DFT results

1. manganese cobalt boride MnCoB3 in Cmcm, orthorhombic: r2SCAN+DMFT at 600 K with a fixed double counting visible light transmittance of a 10 nm metal film (DMFT) 25 %, PM-phase bandgap Eg in the DMFT calculation of optical spectra 0.0 eV, ratio of DMFT to DFT optical spectral weight up to 0.5 eV 72 %, α(5000 nm) from DMFT 27.2 per μm, reflectivity at 5000 nm (DMFT) 84 %, share of incident solar energy absorbed by a flat surface in DMFT 45 %